* V6FeRu5 (Immm): r²SCAN mean atomic volume 13 Å3/atom